First-principles data

Compound & Symmetry & Theory & Remark & Result \\
\hline
PtMoS$_{4}$ & P$\bar{6}$m2 & PBE+D3(BJ) & - & unit-cell volume 107.5 Å³; number of formula units Z 1 \\
Sn5GeSi4 & Imm2 & PET-MAD-S 1.6 (machine-learned potential) & - & cell volume V 550.6 Å³; number of formula units Z 2; volume per atom 27.53 Å³ \\
PdPtSi & I$\bar{4}$m2 & PET-OMat-S (machine-learned potential) & doubtful & conventional cell volume (6 atoms) 94.10 Å³; volume per atom 15.68 Å³ \\
Sr2TaNbN2O4 & I4 & MS-B86bl & - & unit cell volume 274.4 Å³; number of atoms in the cell 20; volume per atom 13.72 Å³ \\